DFT results

We ran isotropic Eliashberg theory in r2SCAN on V4C3 in Cmmm (spin-orbit: if heavy) and found that its r2SCAN superconducting transition temperature from isotropic Eliashberg theory including any spin-orbit correction is 2.4 K. We ran isotropic Eliashberg theory in r2SCAN on Zr6CoAs2 in P-62m and found that its r2SCAN superconducting transition temperature from isotropic Eliashberg theory including any spin-orbit correction is 1.5 K.